Formula	Symmetry	Case	Method	Sommerfeld coefficient γ [mJ/(mol K²)]
Sn4Ru6Pd	P3m1	-	PBEsol+DMFT	43.44
AlGaZnNi	F-43m	-	PBEsol+DMFT	5.236
CuTi6Te2	P-62m	-	PBEsol+DMFT	15.048
IrWNb2O8	Imm2	-	PBEsol+DMFT	14.89
Ti2FeAl3	P63/mmc	(10-10) surface, 4.4 Å film	PBEsol+DMFT	41.070
ordered Ta3W0.5Mo0.5	Pmmm	-	PBEsol+DMFT	10.592
YMn2Zn	R3m	-	PBEsol+DMFT	13.048
Co3AsO8	R-3m	external pressure of 20 GPa	PBEsol+DMFT	83.86